First-principles data

[BEEF-vdW] Ga2Mg2S5 in P-3m1, no. 164: unit cell volume = 190.6 Å³, number of formula units Z = 1
[DFT-PBE] tetragonal dimanganese antimonide in P4/nmm, no. 129: volume of the conventional unit cell (Z = 2) = 99.36 Å³
[MACE-MPA-0 (machine-learned potential)] Al3Zn2Y3 in Cmcm, no. 63: cell volume (32 atoms) = 703.4 Å³
[DFT-PBE] ordered Mg0.5Hg0.5O5 in C2/m, no. 12: unit cell volume (24 atoms) = 290.8 Å³
[DFT-PBEsol] bismuth orthovanadate (BiVO4) in I41/acd, no. 142: unit cell volume (96 atoms) = 1345 Å³
[TPSS] NiTi2ZrSi4 in Pm, no. 6: cell volume (Z = 1) = 121.6 Å³
[DFT-r2SCAN] PdYAs in P63mc, no. 186: volume of the unit cell (Z = 2) = 119.5 Å³
[rVV10] pseudo-hollandite Cr5TlSe8: unit cell volume = 602.6 Å³, number of atoms in the cell = 28
[SCAN] stibnite Sb2S3 in Pnma: volume of the conventional unit cell (20 atoms) = 507.4 Å³
[DFT-r2SCAN] BaCa2MgAu4 in R-3m: cell volume (hexagonal axes) = 613.0 Å³, number of atoms in the cell = 24
[DFT-r2SCAN] A15 niobium stannide: cell volume (8 atoms) = 149.0 Å³
[PET-OMAD-S (machine-learned potential)] LiAlSe2 in I-42d: volume of the unit cell (16 atoms) = 366.2 Å³
[DFT-HSE06] wolframite-type manganese(II) molybdate in P2/c, no. 13: volume of the conventional unit cell = 137.4 Å³, number of formula units Z = 2
[r2SCAN+U] gallium trifluoride (GaF3) in I4/mcm, no. 140: cell volume (Z = 4) = 203.7 Å³
[DFT-r2SCAN] potassium sulfocyanate (KSCN) in Pmn21, no. 31: unit cell volume (Z = 2) = 197.4 Å³
[DFT-PBEsol] CdSn5Te6 in C2/m, no. 12: unit cell volume (Z = 2) = 724.1 Å³
[MACE-MPA-0 (machine-learned potential)] HfZr3O8 in C2/c: unit cell volume = 559.5 Å³, number of atoms in the cell = 48
[OFR2] Ba3OTe2 in P-3m1, no. 164: cell volume = 200.6 Å³, number of atoms in the cell = 6
[r2SCAN+rVV10] Y3Ru2Ni in P4/mmm: volume of the unit cell = 115.0 Å³, number of formula units Z = 1
[DFT-PBEsol] AlB2-type vanadium diboride in P6/mmm, no. 191: unit cell volume (3 atoms) = 22.99 Å³
[DFT (LDA)] Al3PAs2 in I-4m2, no. 119: conventional cell volume = 259.0 Å³, number of formula units Z = 2
[DFT-HSE06] CuBSSe in Cc: cell volume V (16 atoms) = 248.1 Å³
[DFT-PBEsol] antiperovskite PbLa3C: unit cell volume (Z = 1) = 137.9 Å³, volume per atom = 27.59 Å³
[DFT-r2SCAN] strontia (SrO) in P63/mmc, no. 194: cell volume V (4 atoms) = 81.73 Å³
[PET-OMAD-S (machine-learned potential)] CaHI in P63/mmc: unit cell volume (6 atoms) = 128.7 Å³
[DFT-r2SCAN] PdPtS4 in Fdd2: cell volume = 853.3 Å³, number of formula units Z = 8
[r2SCAN+U] NiNa4Sb2O8 in P21/c, no. 14: cell volume = 953.4 Å³, number of atoms in the cell = 60
[DFT-PBEsol] PtAg5Y2P2 in Fmm2, no. 42: volume of the unit cell = 745.1 Å³, number of atoms in the cell = 40
[r2SCAN+D4] C12N2Br2F8 in P21/c, no. 14: unit-cell volume = 642.2 Å³, number of atoms in the cell = 48, volume per atom = 13.38 Å³
[r2SCAN+rVV10] HfO4C in P-62m, no. 189: conventional cell volume (Z = 3) = 247.0 Å³, volume per atom = 13.72 Å³
[DFT-r2SCAN] Ta2Ca3O3S4 in P63, no. 173: unit cell volume (Z = 2) = 447.0 Å³
[DFT-r2SCAN] Bi2TeSe5 in P-1: unit-cell volume = 730.6 Å³, number of atoms in the cell = 24, volume per atom = 30.44 Å³